First-principles data

BaBr4CsLi [P21/m, No. 11]; r2SCAN+rVV10; energy above hull 24 meV/atom; cohesive energy 3.67 eV/atom; density 4.11 g/cm³
Ba2CuZnMn2F14 [C2/c]; r2SCAN+U; energy above hull 22 meV/atom; density 4.94 g/cm³
Br6In2TiTl [P-1, No. 2]; r2SCAN+U+rVV10; energy above hull 39 meV/atom; density 4.83 g/cm³; formation energy with spin-orbit coupling -1.004 eV/atom
Sb(HF2)F4 [C2/m]; r2SCAN+rVV10; energy above hull 9 meV/atom; cohesive energy 3.55 eV/atom; density 3.86 g/cm³; formation energy with spin-orbit coupling -2.238 eV/atom
LaInF6 [Fm-3m]; DFT-r2SCAN; energy above hull 93 meV/atom; cohesive energy 5.01 eV/atom; density 3.57 g/cm³
La2O6ZnZr [R-3, No. 148]; DFT-r2SCAN; energy above hull 57 meV/atom; cohesive energy 6.49 eV/atom; density 6.62 g/cm³
SrNbO2N [Ima2]; DFT-r2SCAN; energy above hull 10 meV/atom; cohesive energy 6.28 eV/atom; density 5.71 g/cm³
C18H21N [P-1]; r2SCAN+rVV10; energy above hull 136 meV/atom; cohesive energy 4.86 eV/atom; density 1.27 g/cm³
Fe3Mn2O24P6V [R3, No. 146]; r2SCAN+U; energy above hull 18 meV/atom; density 3.38 g/cm³
Br5CeK [C2/c, No. 15]; r2SCAN+rVV10; energy above hull 59 meV/atom; cohesive energy 3.60 eV/atom; density 3.91 g/cm³
LiO7P2Tl [P21, No. 4]; DFT-r2SCAN; energy above hull 0.0 meV/atom; cohesive energy 4.84 eV/atom; density 4.45 g/cm³; formation energy with spin-orbit coupling -2.077 eV/atom
F6MnSn2 [C2/c, No. 15]; r2SCAN+U+rVV10; energy above hull 57 meV/atom; density 4.45 g/cm³; formation energy with spin-orbit coupling -2.534 eV/atom
Cd2Cs2S4Sr [C2/m, No. 12]; r2SCAN+rVV10; energy above hull 5 meV/atom; cohesive energy 3.47 eV/atom; density 4.37 g/cm³
Cl2FRbV [P4/mmm, No. 123]; r2SCAN+U; energy above hull 52 meV/atom; density 3.48 g/cm³
Fe2GdMgO6 [P1, No. 1]; r2SCAN+U; energy above hull 92 meV/atom; density 6.08 g/cm³
Br6K2W [I4/m, No. 87]; r2SCAN+U+rVV10; energy above hull 0.0 meV/atom; density 4.46 g/cm³